Simulation summary

| crystal | space group | system | theory | result |
|---|---|---|---|---|
| tetragonal MgCd<sub>2</sub>WN<sub>4</sub> | I-42m | - | BLYP | conduction-band effective mass 0.55 m0 |
| cubic ordered Ga<sub>0.25</sub>Al<sub>0.75</sub>N | P-43m | under 5 GPa | r²SCAN | wavenumber of the lowest-lying optical phonon at the Brillouin zone centre (negative if imaginary) 253.5 cm-1; mean phonon thermal conductivity κ<sub>ph</sub> at a temperature of 300 K 146.6 W/mK; average κ<sub>L</sub> at 300 K (isotopically pure) 155.4 W/mK |
| orthorhombic K<sub>3</sub>NbS<sub>4</sub> | Pnma | (001) face, terminated by KS over 2 S, Nb and 2 K | r2SCAN+rVV10 | occupied surface-state energy referenced to the valence band top 0.61 eV; tensile surface stress τ averaged over in-plane directions 0.3 N/m |
| Cs2Ba4CuZn4Si29 | I-4 | (112) surface | r²SCAN | surface energy 0.92 J/m2 |